| compound | symmetry | case | theory | result |
|---|---|---|---|---|
| C<sub>20</sub>H<sub>24</sub>CdCl<sub>2</sub>N<sub>8</sub> | P-1, triclinic | - | r2SCAN+rVV10 | nearest neighbours (N–H) 1.01 Å; nearest neighbours (C–H) 1.08 Å; nearest neighbours (C–N) 1.33 Å; nearest neighbours (H–Cl) 2.30 Å; nearest neighbours (Cd–N) 2.37 Å |
| Zr3TiCu2 | P4/mmm | - | r²SCAN | colour CIELAB (L*) 79; colour CIELAB (a*) 2; colour CIELAB (b*) 6; colour CIELAB (C*) 7 |
| Fe<sub>2</sub>Rh<sub>5</sub>Ge | Pbam, orthorhombic | (010) face | r²SCAN | work function 4.6 eV |
| Cs<sub>3</sub>KV<sub>2</sub>Br<sub>9</sub> | C2/m, monoclinic | - | r2SCAN+U+rVV10 | electron density of states mass 11 m_e; effective density of conduction states at 300 K 8.8e+20 per cm³; distance to the next conduction band of its spin 1.88 eV; hole mass 15 m_e; hole density of states mass 7.4 m_e; effective density of valence states at 300 K 5.1e+20 per cm³ |